Calculated properties

Crystal & Symmetry & System & Method & Remark & Result \\
\hline
lithium oxide (Li$_2$O) & Fm$\bar{3}$m & $\mathrm{Na_{Li}}$, defect formation energy minimized over growth conditions & r2SCAN with HSE06 band edges & - & formation energy (charge +1, Fermi level at VBM) 0.13 eV; formation energy (charge 0, Fermi level at VBM) 0.86 eV \\
crystalline Zr$_3$MoC$_4$/zirconia, with 7 O/nm² at the interface & - & - & r2SCAN with HSE06 band edges & a learned potential made the glass; doubtful & Schottky barrier to the valence band 4.071 eV \\
Rb$_2$PaOs$_3$O$_{12}$ & C2 & - & HSE06 hybrid DFT & - & largest sphere-integrated Os moment magnitude 1.03 μ_B; largest sphere-integrated O moment magnitude 0.14 μ_B \\
Cs2KRbAu2P2 & Pm & at 8 GPa & HSE06 hybrid DFT & - & lattice constant a 5.997 angstrom; lattice parameter b 5.821 angstrom; c-axis lattice parameter 6.262 angstrom; density 6.704 g/cm^3; mean nearest-neighbour distance 2.817 angstrom; shortest P–neighbor distance in the first coordination shell 2.379 angstrom \\
CuIn2PSe2 & I-4m2 & (100) surface, ending in CuIn2PSe2 over CuIn2PSe2, from the bulk band edges & HSE06 hybrid DFT & - & valence band maximum below the vacuum level 5.3 eV \\
YMgGa & P$\bar{6}$2m & - & r2SCAN + spin-orbit coupling & The undoped crystal's own electrons and holes change the coefficient by 10 μV/K or more up to 10²⁰ per cm³ at 300 K, up to 10²¹ at 600 K and up to 10²¹ at 900 K, and the second set's often at heavier doping and lower temperature too. Those values, of which some even have their sign reversed, hang on the overlap, and on giving electrons and holes the same relaxation time. r2SCAN can close a real gap. HSE06 gives these bands no gap & Seebeck coefficient S of the undoped material at 300 K -16 μV/K; Seebeck coefficient S of the undoped material at 600 K -30 μV/K; Seebeck coefficient S of the undoped material at 900 K -29 μV/K \\
BaCaTi$_2$O$_6$ & P4mm & - & HSE06 hybrid DFT & - & calculated energy gap 3.2 eV \\
In$_2$GaPuBr$_6$ & R3 & - & r2SCAN+rVV10 & - & unsigned on-site spin magnetic moment (Pu, w/ SOC) 4.63 μ_B; total spin magnetization with SOC 4.86 μB per formula unit \\
ZrOS & P213 & interstitial S & HSE06 hybrid DFT & - & (2+/0) transition level above the valence band 0.73 eV; (2+/0) transition level below the conduction band 2.81 eV; (0/2-) transition level above the valence band 2.95 eV; (0/2-) transition level below the conduction band 0.59 eV \\
Li$_3$SrN$_3$(001) surface & P1 & - & r2SCAN meta-GGA & may be polar & surface formation energy 0.7 J/m² \\
ThPu$_2$F$_{11}$ & Ibam & - & r2SCAN+U & - & μ$_{0M}$ 0.42 T; degree of spin polarisation at the Fermi energy 100 % \\
CaCl2 & P42/mnm & (100) surface, ending in Cl over Ca, from the bulk band edges & HSE06 hybrid DFT & - & valence band maximum below the vacuum level 8.9 eV \\
C10H10N2O6 & P21/c & - & r2SCAN+rVV10 & - & calculated minimum direct band gap 1.77 eV \\
Pd$_2$Au$_3$In$_2$ & C2/m & - & r2SCAN meta-GGA & metallic, and in good metals electrons carry most of the heat & B/G ratio 4.51; compressional wave velocity 3.53 km s⁻¹; v$_t$ 1.46 km s⁻¹; mean sound velocity v$_m$ 1.65 km s⁻¹; θ$_D$ 189 K; minimum lattice thermal conductivity κ$_{min}$ 0.53 W/mK \\
Mg$_2$AsN$_3$ & Cmc2$_1$ & - & r2SCAN meta-GGA & - & m$_e$* 0.30 m_0 \\
Th$_2$Tl & I4/mcm & - & r2SCAN meta-GGA & - & magnetic moment per atom 0.0 μB per atom \\
Na$_2$NiCoO$_4$(10$\bar{1}$) surface & P2/m & - & r2SCAN meta-GGA & - & surface formation energy 0.8 J/m² \\
PtRhO$_4$(10$\bar{2}$) surface & P2/m & - & r2SCAN meta-GGA & - & surface formation energy 1.7 J/m² \\
1T-titanium disulfide & - & $\mathrm{Na_{Ti}}$, 1 out of 9 & HSE06+D3(BJ) & doubtful: it includes the strain energy of another functional's geometry & substitutional energy 6.3 eV \\
GaSnSb(11$\bar{2}$1) surface & P6$_3$/mmc & - & r2SCAN+rVV10 & - & surface formation energy 0.7 J/m² \\
MgAsS$_3$ & C2/m & temp. 600 K & r2SCAN+rVV10 & - & frequency ω at which the normalized cumulative κ$_L$ of 100 nm grains reaches 50% 60 cm⁻¹; frequency ω at which the normalized cumulative κ$_L$ of 100 nm grains reaches 90% 151 cm⁻¹ \\
LaSiO3F & P-62c & at 600 K & r2SCAN meta-GGA & - & third-order anharmonic force in classically sampled thermal configurations as a percent of the harmonic force 20; percent 4-phonon contribution to τ⁻¹ of heat-carrying phonons 17; tunnelling contribution as a percentage of thermal conductivity 44 \\
distrontium cerate (Sr$_2$CeO$_4$) & Pbam & - & r2SCAN meta-GGA & - & bulk elastic modulus 103 GPa \\
CuSbTe$_3$ & P2$_1$/m & - & r2SCAN+rVV10 & - & DOS(E$_F$) 0.36 per eV per atom \\
CsCuGeSe$_3$(110) surface & P42$_1$2 & - & r2SCAN meta-GGA & - & surface formation energy 0.2 J/m² \\
Ra$_2$ScO$_3$F & I4mm & - & r2SCAN meta-GGA & - & rms vibrational amplitude of radium along a single axis at T = 0 K 0.032 angstrom; rms vibrational amplitude of scandium along a single axis at T = 0 K 0.040 angstrom; rms vibrational amplitude of oxygen along a single axis at T = 0 K 0.062 angstrom; rms vibrational amplitude of fluorine along a single axis at T = 0 K 0.071 angstrom \\
divanadium carbide (V$_2$C) & R$\bar{3}$m & - & HSE06 hybrid DFT & - & density of states N(E) averaged over approximately E$_F$ ± 0.2 eV 0.602 states/eV per atom; avg. Fermi velocity v$_F$ 2.962 10⁵ m/s \\
HfTi$_3$N$_4$ & Pm$\bar{3}$m & - & r2SCAN meta-GGA & - & pressure coefficient dω/dp of the highest optical phonon 3.8 cm-1/GPa; mode gamma of the highest-energy phonon 1.73; γ$_{min}$ for phonon modes with ω ≥ 50 cm-1 1.13; K$_0$ 286 GPa \\
MgZn2(AsO4)2 & P21/c & - & r2SCAN meta-GGA & - & average on-site IFC (Mg) 142 N/m; average on-site IFC (Zn) 176 N/m; average on-site IFC (As) 804 N/m; average on-site IFC (O) 276 N/m \\
K$_2$B$_2$S$_7$ & C2/c & temp. 600 K & r2SCAN meta-GGA & - & frequency ω at which the normalized cumulative κ$_L$ of 100 nm grains reaches 50% 38 cm⁻¹; frequency ω at which the normalized cumulative κ$_L$ of 100 nm grains reaches 90% 180 cm⁻¹ \\
Th(NO3)2(OH)2·2H2O & C2/c & - & r2SCAN+rVV10 & - & hydrostatic bulk modulus 38.5 GPa \\
Nb$_3$GaC$_2$ & P6$_3$/mmc & - & r2SCAN meta-GGA & - & modulus of elasticity in shear 140 GPa; Young modulus 346 GPa \\